Formula & Space group & Case & Functional & Result \\
\hline
SnGe3Cl8 & P1 & - & r2SCAN+rVV10 & Cl 3p PDOS per atom integrated over occupied states 5.4; band center ε_3p − E$_{VBM}$ of occupied Cl states -2.58 eV \\
Hf1 Mo1 O6 Ta1 & P2$_1$/c & - & r2SCAN+U+rVV10 & volume 11.9 Å³ per atom \\
Mg2 Sc1 Sn3 & Cmmm & - & r2SCAN meta-GGA & optical dielectric constant (real part, 633 nm) -12; Im(ε) at 633 nm 19 \\
Cu1 S3 V1 & Pnma & - & r2SCAN meta-GGA & m$_e$* (DOS) 4.7 m_0; N$_C$ (300 K) 2.6e+20 cm⁻³; energy separation to the next conduction band 0.00 eV; effective hole mass 1.2 m_0; effective hole mass for density of states calculations 2.7 m_0; valence band effective density of states N$_v$ at 300 K 1.1e+20 cm⁻³ \\
rhombohedral NdOF & R-3m & at 600 K & r2SCAN meta-GGA & cubic force at classical thermal amplitudes (% of harmonic) 22; Γ$_{4ph}$ as a percentage of Γ$_{total}$ for heat-carrying phonons 9; wave-like tunneling share of κ$_L$ in percent 9 \\
H1 N2 O2 P1 Ra2 & Cmc2$_1$ & - & r2SCAN+rVV10 & formation energy from the elements -1.75 eV per atom \\
Al1 Co4 Hf1 & F$\bar{4}$3m & - & r2SCAN meta-GGA & reflectivity (450 nm) 52 %; reflectivity (550 nm) 52 %; reflectivity (633 nm) 60 %; reflectivity (650 nm) 61 % \\
moganite (silicon(IV) oxide) & - & Se$_\text{i}$ & r2SCAN, against HSE06's band edges & donor level below the CBM 4.81 eV; acceptor ionisation energy (E$_A$ − E$_V$) 5.09 eV; trap depth of the deepest defect level, relative to the nearest band edge 2.97 eV \\